First-principles data

| compound | symmetry | system | method | average Hubbard interaction ⟨U⟩ by the linear-response (LR) method at the r2SCAN level [eV] | average intersite interaction V with the ligands from r2SCAN linear-response theory [eV] |
|---|---|---|---|---|---|
| Co2VF6 | P42/mnm | element: Co | r2SCAN+U+V | 6.12 | 0.91 |